Simulation summary

| formula | symmetry | system | method | Franck-Condon shift d_FC for capture of an electron by a center of charge 0 [eV] | ⟨ħω⟩ (e⁻ capture, initial q = 0) [meV] | spectral width of the emission at T = 300 K (e⁻ capture, initial q = 0) [eV] |
|---|---|---|---|---|---|---|
| zinc-blende GeSi | F-43m | substitutional cerium impurity at the germanium site | r²SCAN with HSE06 band edges | 0.21 | 20 | 0.25 |